DFT results

[HSE] Co3CuNi4 [Cm], +3% biaxial strain in the (001) plane, other dimensions held (remark: doubtful: the cells may be in different spin or electronic states, so their differences needn't come from the stated change): average DOS within approximately ±0.2 eV of the Fermi level = 0.254 states/eV per atom, spin polarisation of the electronic states near the Fermi level = -15.20 %, maximum site-projected spin moment = 2.225 Bohr magnetons
[r2SCAN+rVV10] monoclinic Ta₂Te₃(20-1) on cubic potassium bromide (100) (remark: this method failed a lab check: work of separation): work per unit area to separate the interface into two free surfaces = 0.211 J/m^2
[r²SCAN] ScNbCo2Bi2 [Pmn21]: shear modulus of elasticity = 67.5 GPa, E = 172 GPa, Poisson coefficient = 0.27, crystal density = 9.82 g/cm³, hydrostatic bulk modulus = 125 GPa, A^U = 0.23
[r2SCAN + SOC] tetragonal GaZn₂AgSe₄ [#121], p-type carriers: thermoelectric power (TEP) at 600 K with doping of 1e+18 per cubic centimetre = 641 μV K⁻¹, thermoelectric power (TEP) at 600 K with doping of 1e+19 per cubic centimetre = 444 μV K⁻¹, thermoelectric power (TEP) at 600 K with doping of 1e+20 per cubic centimetre = 257 μV K⁻¹, thermoelectric power (TEP) at 600 K with doping of 1e+21 per cubic centimetre = 117 μV K⁻¹
[r2SCAN+rVV10] amorphous Ge₄₃Se₃₆Te₂₁ (remark: a learned potential made the glass): mass per unit volume = 4.925 g/cm³, E = 23.733 GPa, CN_avg = 2.810, mean bond distance = 2.529 Å, formation energy per atom (E_form) = -0.084 eV per atom
[r²SCAN] Er2O2Se [P-3m1]: 1D u_rms(Er) at 298 K = 0.063 Å, 1D u_rms(O) at 298 K = 0.073 Å, 1D u_rms(Se) at 298 K = 0.070 Å
[r²SCAN] tetragonal InIrNi₂B [#123]: elastic stiffness constant C11 = 315 GPa, elastic stiffness constant C12 = 130 GPa, elastic stiffness constant C13 = 109 GPa, elastic stiffness constant C33 = 467 GPa, elastic stiffness constant C66 = 59.1 GPa
[r²SCAN] tetragonal IrMnBaAs₂ [#119] (remark: not the ground state): average DOS within approximately ±0.2 eV of the Fermi level = 0.598 states/eV per atom, spin polarisation of the electronic states near the Fermi level = 36.11 %, maximum site-projected spin moment = 3.631 Bohr magnetons
[r²SCAN] triclinic TaMgF₆ [#2]: effective density of states for holes at room temperature = 8.3e+20 per cm³
[r²SCAN] monoclinic Y₄PS₂ [#12]: Y 4d orbital occupancy per atom = 2.1, occupied Y 4d band center relative to the Fermi level = -2.70 eV, P 3p orbital occupancy per atom = 3.9, occupied P 3p band center relative to the Fermi level = -3.13 eV, S 3p orbital occupancy per atom = 4.6, occupied S 3p band center relative to the Fermi level = -5.09 eV
[r2SCAN+rVV10] monoclinic ScBi₃Se₆ [#11]: closest Bi–Se contact distance = 2.75 Å, closest Sc–Se contact distance = 2.79 Å
[r²SCAN] tetragonal SnPaN [#129]: product of resistivity and electron mean free path along the least favourable axis = 145 ×10⁻¹⁶ Ω m², degree of spin polarization of the current = -24 %
[r2SCAN+rVV10 with HSE06 band edges] film of hexagonal cadmium sulfide (10-10) on tetragonal digallium pentatelluride (100): valence band offset E_v(CdS) − E_v(Ga₂Te₅) = -0.41 eV, conduction band offset E_c(CdS) − E_c(Ga₂Te₅) = 0.28 eV
[r2SCAN+U+rVV10] monoclinic Co₂HgCl₆ [#15]: computed direct gap E_g^dir = 2.85 eV, computed band gap with SOC = 2.71 eV
[r²SCAN] tetragonal Ir₄Ru (1 1 0) [#87], 8.5 Å thick layer: specific surface energy = 3.45 J/m^2
[r²SCAN] tetragonal Al₄Au₈Y [#139]: crystal density = 12.86 g/cm³, energy relative to the most stable decomposition products = 18 meV atom⁻¹, cohesive energy of the solid = 4.01 eV per atom, DOS at the Fermi level = 0.36 per eV per atom
[r²SCAN] tetragonal Ga₄Zn₃PtLa₂ [#115]: E_form = -0.68 eV per atom
[r²SCAN] tetragonal ZnAuIrHf [#119]: mean imaginary dielectric constant ε₂ due to interband transitions at wavelengths of 800 to 2500 nm = 40
[r2SCAN+rVV10 with HSE06 band edges] trigonal Zn₂SrSb₂ [#164], V_Sr, growth conditions giving the lowest defect formation energy: E_f(q = 0, E_F = E_VBM) = 0.79 eV, E_f(q = -1, E_F = E_VBM) = 0.80 eV, E_f(q = -2, E_F = E_VBM) = 0.85 eV
[PET-OMat-S (machine-learned potential)] tetragonal GaBa₅ [#123]: wavenumber of the lowest-lying optical phonon at the Brillouin zone centre (negative if imaginary) = 23.62 1/cm
[r²SCAN] monoclinic Al₂Ga₁₂Zn₅ [#12]: density of electronic states at ε_F = 0.30 per eV per atom
[r2SCAN shifted to the HSE06 gap] orthorhombic ZrYbRbF₇ [#63]: refractive index n along [100] at λ = 589 nm = 1.81, refractive index for 589 nm light polarised parallel to the b-axis = 2.43, refractive index n_c at 589 nm = 2.32
[r2SCAN+rVV10] tetragonal SrGe₂As₂ [#105]: bulk-to-shear modulus ratio = 1.81, longitudinal sound velocity v_L = 4.28 km/s, transverse sound velocity = 2.42 km/s, average sound velocity = 2.69 km/s, Debye temperature (Θ_D) = 274 K, minimum lattice thermal conductivity = 0.59 W/m·K
[r2SCAN+D3(BJ)] rhombohedral ordered Zr₀.₇₅Ti₀.₂₅Te₂ [#166], atomically thin sheet, 3-layer stack: WF = 5.03 eV
[r2SCAN+rVV10] monoclinic CeLiNaSe₃ [#11]: electron effective mass m_e* along the b direction = 33 m_e
[r2SCAN+U] orthorhombic ordered Sr₀.₅Ca₀.₅VO₃ [#26]: bulk-to-shear modulus ratio = 1.88, longitudinal sound velocity v_L = 7.93 km/s, transverse sound velocity = 4.42 km/s, average sound velocity = 4.92 km/s, Debye temperature (Θ_D) = 656 K, minimum lattice thermal conductivity = 1.9 W/m·K
[r2SCAN + SOC] CdC2O4·3H2O [P-1], electrons (remark: The electrons are so heavy that they may hop rather than move in bands, which the calculation assumes): thermoelectric power (TEP) at room temperature with doping of 1e+18 per cubic centimetre = -752 μV K⁻¹, thermoelectric power (TEP) at room temperature with doping of 1e+19 per cubic centimetre = -554 μV K⁻¹, thermoelectric power (TEP) at room temperature with doping of 1e+20 per cubic centimetre = -355 μV K⁻¹, thermoelectric power (TEP) at room temperature with doping of 1e+21 per cubic centimetre = -155 μV K⁻¹
[r²SCAN] Ca5YZn6 [Cmmm]: Bader partial charge averaged over Ca sites = 1.29 e, Bader partial charge averaged over Y sites = 1.45 e, Bader partial charge averaged over Zn sites = -1.32 e
[r²SCAN] triclinic K₂Al₂O₉P₂ [#2]: Bader partial charge averaged over K sites = 0.90 e, Bader partial charge averaged over Al sites = 2.58 e, Bader partial charge averaged over P sites = 3.89 e, Bader partial charge averaged over O sites = -1.64 e
[r²SCAN] V5Ge3 [I4/mcm]: crystal density = 7.08 g/cm³, energy relative to the most stable decomposition products = -34 meV atom⁻¹, cohesive energy of the solid = 4.80 eV per atom, DOS at the Fermi level = 0.34 per eV per atom
[r2SCAN+rVV10] rhombohedral Ga₅InBAs₇ [#160], under uniaxial strain of -3% in the [0001] direction: computed energy gap = 0.00 eV
[HSE] monoclinic AgLiSb₂Se₄ [#11]: computed direct gap E_g^dir = 1.70 eV